Calculated properties

Crystal, Symmetry, Method, Result
Ti2WAl, #139, r²SCAN, volume of the unit cell 254.6 Å³; number of atoms in the cell 16
Sr2SiSe4, #11, PBE, volume of the unit cell (Z = 2) 400.5 Å³
Bi2O2Se, I4/mmm, PBEsol, volume of the unit cell 182.2 Å³; number of formula units Z 2
chalcopyrite ZnSiAs2, -, HSE06, volume of the unit cell (Z = 4) 345.5 Å³
TaCo2Sb2, P-3m1, r²SCAN, volume of the unit cell 105.7 Å³; number of formula units Z 1
Cd3Hg2Te5, #160, Stillinger-Weber (force field), volume of the unit cell (hexagonal axes) 1016 Å³; number of atoms in the cell 30
Nb5GaGe3, P63/mcm, r²SCAN, volume of the unit cell 295.7 Å³; number of atoms in the cell 18
TaWRu4, #65, r²SCAN, volume of the unit cell 182.0 Å³; number of formula units Z 2
MgHfTi, #129, r²SCAN, volume of the unit cell 124.2 Å³; number of formula units Z 2
L12-ordered Fe3Pt, -, RPBE, volume of the unit cell (Z = 1) 54.09 Å³; volume per atom 13.52 Å³
Cs2PdSe2, #71, PBEsol, volume of the unit cell 312.5 Å³; number of atoms in the cell 10
MnCN2, #166, PBEsol, "volume of the unit cell (hexagonal axes, 12 atoms) 130.2 Å³"
BaSnZr2O6, Pmm2, LDA, volume of the unit cell (10 atoms) 142.4 Å³; volume per atom 14.24 Å³
NbCu3, #139, PET-OMAD-S (machine-learned potential), volume of the unit cell (Z = 2) 103.8 Å³
CaSnSSe, #25, PBEsol, volume of the unit cell 98.57 Å³; number of atoms in the cell 4
TaSn2S3Se3, P3m1, LDA, volume of the unit cell 195.3 Å³; number of formula units Z 1; volume per atom 21.70 Å³